Q: What does DFT-r2SCAN give for ordered Ga0.875Al0.125P (F-43m, no. 216)?
A: The Fröhlich-model mass m* of valence-band holes is 0.48 mₑ and the electron effective mass in the Fröhlich model is 0.39 mₑ.